First-principles data

| compound | space group | method | conventional cell volume (hexagonal axes, Z = 6) [Å³] | volume per atom [Å³] |
|---|---|---|---|---|
| α-Fe2O3 | R-3c | r2SCAN+rVV10 | 296.7 | 9.890 |